Simulation summary

When a N interstitial defect (N_i) in Sr3Y(BO3)3 (BOYS) in R-3, #148 is calculated with DFT (r2SCAN), the volume that one added N atom takes up is 22.2 Å³ and the change of the cell's net moment with one N atom added is 1 μB.
We ran DFT (r2SCAN) on Sr2MgPd4Ge3 in P-4m2, #115 and found that its field gradient Vzz (Sr) is 1.61 ×10²¹ V/m², its field gradient's asymmetry (Sr) is 0.47, its quadrupole coupling size (Sr) is 11.8 MHz, its highest NQR line (Sr) is 1.94 MHz, its field gradient Vzz (Mg) is 0.72 ×10²¹ V/m² and its field gradient's asymmetry (Mg) is 0.00.
When Ti2Rh3Ga in P-3m1, #164 is calculated with DFT (r2SCAN), the mean interband ε2 from 800 to 2500 nm is 27.
We ran PBEsol, with HSE06's band energies on wurtzite aluminum arsenide in P6_3mc, #186 (carriers: holes) and found that its acoustic phonons' share of the holes' resistance, to the nearest 5% is 10 % and its holes' density-of-states mass on HSE06's bands is 0.55 mₑ.